Calculations on Pt₂GaSn (space group Pnma) with r²SCAN yield a Pt 5d partial density of states at the Fermi level per eV per Pt atom of 0.22, a Ga 4s partial density of states at the Fermi level per eV per Ga atom of 0.077, a Ga 4p partial density of states at the Fermi level per eV per Ga atom of 0.28, a Sn 5s partial density of states at the Fermi level per eV per Sn atom of 0.063 and a Sn 5p partial density of states at the Fermi level per eV per Sn atom of 0.44.